Calculated properties

According to DFT-r2SCAN, O4 Rb2 W1 (C2/m, no. 12) has a volume of the conventional unit cell (28 atoms) of 572.0 Å³. At the DFT-r2SCAN level, Li2 Pb1 Se3 Sn1 (Cm, no. 8) shows a volume of the conventional unit cell of 352.9 Å³ and a number of atoms in the cell of 14. At the r²SCAN+rVV10 level, Ca2 Ge2 Pt1 Zn1 (P-6m2, no. 187) shows a volume of the conventional unit cell of 129.5 Å³, a number of formula units Z of 1 and a volume per atom of 21.58 Å³. According to DFT-r2SCAN, C2 Mn9 Rh9 (P4_2/m, no. 84) has a volume of the conventional unit cell of 537.2 Å³, a number of atoms in the cell of 40 and a volume per atom of 13.43 Å³. At the DFT-r2SCAN level, Ge1 N8 Pb1 Si4 (I-4, no. 82) shows a volume of the conventional unit cell (28 atoms) of 306.3 Å³. According to r²SCAN+rVV10, Bi4(P2S6)3 (P21/c) has a volume of the conventional unit cell (Z = 2) of 1334 Å³. According to DFT-r2SCAN, Ag5 Ba1 La4 (P4/mmm, no. 123) has a volume of the conventional unit cell (Z = 1) of 288.8 Å³. At the DFT-r2SCAN level, Cs1 Na2 P2 Rb3 (P3m1, no. 156) shows a volume of the conventional unit cell of 281.4 Å³ and a number of formula units Z of 1. At the DFT-PBEsol level, F1 Te1 Y1 (C2/m, no. 12) shows a volume of the conventional unit cell of 283.6 Å³ and a number of atoms in the cell of 12. According to SevenNet-l3i5 (machine-learned potential), Ba2 Pd1 Se1 (R-3m, no. 166) has a volume of the conventional unit cell (hexagonal axes, 12 atoms) of 458.3 Å³ and a volume per atom of 38.19 Å³. According to DFT-r2SCAN, O10 Ru2 Ta3 (P4_2/mnm, no. 136) has a volume of the conventional unit cell of 339.3 Å³ and a number of formula units Z of 2. According to DFT-HSE06, La1 O4 V1 (P2_1/c, no. 14) has a volume of the conventional unit cell (24 atoms) of 333.8 Å³. At the r²SCAN+rVV10 level, Sc5 Si1 Te5 (C2/m, no. 12) shows a volume of the conventional unit cell of 575.3 Å³ and a number of formula units Z of 2. According to DFT-PBEsol, monoclinic ZrO2 has a volume of the conventional unit cell of 138.6 Å³ and a number of atoms in the cell of 12. According to DFT-r2SCAN, Ba7 Be4 O26 Pb1 Ti7 (Cm, no. 8) has a volume of the conventional unit cell (Z = 2) of 1109 Å³ and a volume per atom of 12.32 Å³. According to DFT-PBEsol, Ba2 O6 Ti1 Zr1 (Fm-3m, no. 225) has a volume of the conventional unit cell of 540.6 Å³, a number of formula units Z of 4 and a volume per atom of 13.51 Å³.